- ZrAl$_5$C$_4$ [P3m1]: HSE06 cell volume 126.5 Å³, number of atoms in the cell 10
- MgCd$_2$Zn$_3$O$_6$ [C222]: SevenNet-0 (machine-learned potential) cell volume V (24 atoms) 331.7 Å³
- Rb$_2$TeCl$_3$I$_3$ [R3m]: GGA-PBEsol cell volume V (hexagonal axes) 1023 Å³, number of formula units Z 3
- ordered Hf$_{0.5}$Zr$_{0.5}$O$_2$ [P$\bar{4}$m2]: RPBE unit cell volume (6 atoms) 70.23 Å³, volume per atom 11.70 Å³
- TaNbAsN [Cm]: r²SCAN cell volume (16 atoms) 224.4 Å³, volume per atom 14.03 Å³
- Cu2Se [P41212]: r2SCAN+rVV10 conventional cell volume (12 atoms) 196.6 Å³, volume per atom 16.38 Å³
- SrAl2H8 [C2/m]: HSE06 cell volume V (22 atoms) 263.6 Å³
- silicon(IV) oxide [Pna2$_1$]: GGA-PBE cell volume 185.5 Å³, number of atoms in the cell 12, volume per atom 15.46 Å³